{"formula": "cubic Cs2RbIrCl6", "sg": "Fm-3m", "xc": "r²SCAN+rVV10", "highest Cl NQR frequency [MHz]": 18.1}
{"formula": "sinoite (disilicon dinitride oxide)", "case": "(P_{Si}–B_{Si}) defect complex", "xc": "r²SCAN", "remark": "some electrons of B_Si–P_Si(-4) may be the host's own; B_Si–P_Si(-4) may not be converged; the host may rearrange around B_Si–P_Si(-4)", "(2−/4−) level relative to the valence band maximum [eV]": 5.84}
{"formula": "cubic LaAg3O4", "sg": "Pm-3n", "xc": "HSEsol", "mean atomic volume [Å³ per atom]": 14}
{"formula": "(TeO2)0.8(Li2O)0.05(Nb2O5)0.15 glass", "xc": "r²SCAN+rVV10", "remark": "a learned potential made the glass", "clamped-ion relative permittivity": 4.50, "ε(0)": 26.8}